Calculated properties

We ran GGA-PBEsol on Y8C2BiAs3 (Amm2) (on the lattice of Y8C2BiSb3) and found that its average DOS within approximately ±0.4 eV of the Fermi level is 0.725 states/eV per atom.
We ran r2SCAN+rVV10 on PtSnS (P2_13, No. 198) and found that its D_calc is 9.93 g cm⁻³, its energy above the convex hull of competing phases is -110 meV per atom and its atomization energy per atom is 4.90 eV per atom. Experiment gives PtSnS (orthorhombic) a density of 10.06 g/cm³ (X-ray density).
We ran r²SCAN on LaIr3Si2 (P6/mmm, No. 191) and found that its N(EF) is 0.31 per eV per atom.
When Sr2Zn6Si3 (P-62m, No. 189) is calculated with r²SCAN, the ΔHf is -0.32 eV per atom.
We ran r²SCAN on the ScSi/β-Ga2O3 (100) interface and found that its interface energy is -3.81 J/m2.
We ran r²SCAN on Cu3(TeO3)Cl3 (P-1, No. 2) and found that its shear modulus G is 17.0 GPa, its modulus of elasticity is 44.0 GPa, its ν is 0.30, its D_calc is 4.45 g cm⁻³, its bulk modulus −V(∂P/∂V) is 31.6 GPa and its A^U is 1.9.
We ran r²SCAN on Ag6Al5 (P-1, No. 2) and found that its N(EF) is 0.26 per eV per atom.
When V6WGe (Pm-3) is calculated with PET-OMat-S (machine-learned potential), the cell volume per atom is 13.9 A^3/atom.
We ran OFR2 on the neutral Sc self-interstitial (Sc_i) in Sc6PtBi2 (P31m, No. 157) (27-atom cell, μi = μi(pure element)) (remark: doubtful: it includes the strain energy of another functional's geometry) and found that its formation enthalpy is 2.38 eV.
When Ca4CuZn (P4/mmm, No. 123) is calculated with r²SCAN, the magnetization is 0.013 T and the spin polarization of the density of states at the Fermi level is -23 %.
We ran r2SCAN+rVV10 on C25H25BrO5 (P1, No. 1) and found that its number of 2p electrons per carbon atom in filled states is 2.8, its mean energy of the filled carbon 2p states measured from the valence band edge is -4.40 eV, its number of 1s electrons per hydrogen atom in filled states is 0.7, its mean energy of the filled hydrogen 1s states measured from the valence band edge is -5.03 eV, its number of 2p electrons per oxygen atom in filled states is 4.5 and its mean energy of the filled oxygen 2p states measured from the valence band edge is -3.47 eV.
When the 3C-Ag (111)/scheelite ZrGeO4 (001) interface is calculated with r2SCAN+rVV10, the shortest nearest-neighbor distance across the interface is 2.44 Å and the interfacial dipole is 0.374 eV.